Calculated properties

CdI2-type NiO₂; rev-vdW-DF2; volume of the unit cell (Z = 1) 29.54 Å³; volume per atom 9.845 Å³
Ta₃Nb₁₃ [#38]; r2SCAN; cell volume 576.6 Å³; number of atoms in the cell 32
In2AsSb [P3m1]; SCAN; conventional cell volume 125.0 Å³; number of formula units Z 1
Al₂GaP₃ [#44]; PBEsol; cell volume V (12 atoms) 244.2 Å³
Pb3Zr2TiO9 [Pm]; MACE-MPA-0+D3(BJ) (machine-learned potential); conventional cell volume (15 atoms) 214.6 Å³
quartz (SiO₂) [#152]; PBE; volume of the unit cell (9 atoms) 120.1 Å³; volume per atom 13.34 Å³
Ca₂NH [#164]; SevenNet-0 (machine-learned potential); conventional cell volume (4 atoms) 66.43 Å³; volume per atom 16.61 Å³
Pb4GeTe5 [I4]; HSE06; cell volume (20 atoms) 668.1 Å³; volume per atom 33.40 Å³
Mo₂W₂Cr₉ [#160]; HSEsol; volume of the conventional unit cell (hexagonal axes) 483.6 Å³; number of atoms in the cell 39
WSTe [#160]; PET-OMat-S+D3(BJ) (machine-learned potential); volume of the conventional unit cell (hexagonal axes) 184.5 Å³; number of formula units Z 3
La₂Co₂Zn₁₅ [#166]; r2SCAN; volume of the unit cell (hexagonal axes) 906.3 Å³; number of atoms in the cell 57; volume per atom 15.90 Å³
9R-BaRuO3 [R-3m]; PBEsol; cell volume V (hexagonal axes, Z = 9) 603.1 Å³
BiTaO₄ [#13]; MACE-MPA-0 (machine-learned potential); unit cell volume 167.7 Å³; number of atoms in the cell 12; volume per atom 13.98 Å³
FeNiP [#129]; PBEsol; unit cell volume 65.93 Å³; number of formula units Z 2; volume per atom 10.99 Å³
Ta₃Ag [#223]; PBEsol; unit cell volume (Z = 2) 139.0 Å³
Pb4SnS3Se2 [I4/mmm]; r2SCAN; volume of the unit cell 549.1 Å³; number of formula units Z 2; volume per atom 27.45 Å³